First-principles data

Calculations on NaCl-type SrO with HSE yield a volume of the conventional unit cell (Z = 4) of 138.0 Å³ and a volume per atom of 17.25 Å³.

Calculations on monoclinic SrCoPt₃As₆ (C2/c) with GGA-PBE yield a unit cell volume (Z = 4) of 849.6 Å³.

With PET-OMat-S (machine-learned potential), we obtain for hexagonal K₃P (P6₃/mmc) a volume of the unit cell of 290.1 Å³, a number of formula units Z of 2 and a volume per atom of 36.26 Å³.

With HSEsol, we obtain for rhombohedral Pd₃AuSn₆ (R-3m) a cell volume V (hexagonal axes) of 642.8 Å³ and a number of formula units Z of 3.

Calculations on Sr3MgSi2O8 (P-3m1) with r²SCAN yield a volume of the unit cell (Z = 1) of 178.1 Å³ and a volume per atom of 12.72 Å³.

With HSE, we obtain for tetragonal YRh₂GaPb (P4/nmm) (remark: doubtful: it relaxed to a cell whose proportions differ from the given one's by over 8%) a unit cell volume (10 atoms) of 198.3 Å³ and a volume per atom of 19.83 Å³.

With r2SCAN+rVV10, we obtain for monoclinic (N₂H₆)Br₂·2H₂O (P2₁/c) a cell volume V (32 atoms) of 327.0 Å³.

With PET-OMat-S (machine-learned potential), we obtain for HfPt2Ag (I4/mmm) a unit cell volume (8 atoms) of 134.5 Å³.

With GGA-PBEsol, we obtain for tetragonal Ga₂SbP (P-4m2) a unit cell volume of 96.22 Å³ and a number of formula units Z of 1.

Calculations on tetragonal KLaW₂O₈ (I-4) with r²SCAN yield a cell volume of 355.9 Å³ and a number of atoms in the cell of 24.

Calculations on trigonal CaCu₂TeBr₂ (P-3m1) with HSEsol yield a cell volume V (Z = 4) of 639.6 Å³ and a volume per atom of 26.65 Å³.

With GGA-PBEsol, we obtain for tetragonal NaAlTe₂ (I4/mcm) a volume of the unit cell (16 atoms) of 447.7 Å³.

Calculations on tetragonal VCuAl (I4mm) with MS1 yield a volume of the conventional unit cell of 78.44 Å³ and a number of atoms in the cell of 6.

With r²SCAN, we obtain for tetragonal Cu₃In (I4/mmm) a unit cell volume (16 atoms) of 221.1 Å³.

Calculations on BaPtO3 (Pnma) with HSE yield a cell volume (Z = 4) of 309.6 Å³ and a volume per atom of 15.48 Å³.

With B3PW91, we obtain for stannite-type Cu₂ZnSiTe₄ a conventional cell volume (Z = 2) of 432.7 Å³.